Simulation summary

Within DFT (r2SCAN), Ga4PtW [F222, #22] is found to have a computed smallest direct band-gap energy Eg,dir of 1.16 eV.
PbAs2O6 [P-31m] was studied in DFT (r2SCAN), where its As 4p orbital occupancy per atom equals 1.2, its mean energy of the filled arsenic 4p states measured from the valence band edge equals -6.10 eV, its O 2p orbital occupancy per atom equals 4.9 and its mean energy of the filled oxygen 2p states measured from the valence band edge equals -3.40 eV.
a film of Ag2F (10-10) on FeP2 (001) was studied in r2SCAN+rVV10 (remark: this method failed a lab check: work of separation), where its work of separation equals 1.90 J m⁻².
Within r2SCAN+rVV10, a film of ZrSiSe (001) on YN (100) is found to have a closest atomic contact across the interface of 3.06 Å and an interfacial dipole of 1.18 eV.